[r2SCAN+rVV10] K3GdI6 in C2: total magnetic moment per atom = 0.70 μB per atom
[r2SCAN] Fe-Co-Ga compound FeCo5Ga4 in R-3m, rhombohedral: total magnetic moment per atom = 0.00 μB per atom
[r2SCAN] Li2UHf2S6 (lithium uranium hafnium sulfide) in C2/m, monoclinic: total magnetic moment per atom = 0.00 μB per atom
[HSE06] L12 FePd3 in Pm-3m, cubic: total magnetic moment per atom = 1.15 μB per atom [measured: saturation moment per atom = 1.1 μB (Cu3Au type, polycrystal, atomically ordered, extrapolated to 0 K, magnetisation)]